Simulation summary

We ran r2SCAN+SOC on valence-band holes in sodium gold selenide (NaAuSe2) (P21/c, monoclinic) (remark: The undoped crystal's own electrons and holes change the coefficient by 10 μV/K or more up to 10¹⁹ per cm³ at 900 K, and the second set's often at heavier doping and lower temperature too. Those values hang on the gap, and on giving electrons and holes the same relaxation time. r2SCAN usually makes a gap too narrow. HSE06 gives these bands a gap of 1.56 eV) and found that its maximum PF/τ at room temperature is 12 ×10¹⁰ W/(m K² s), its maximum PF/τ at 600 K is 21 ×10¹⁰ W/(m K² s) and its maximum PF/τ at 900 K is 24 ×10¹⁰ W/(m K² s).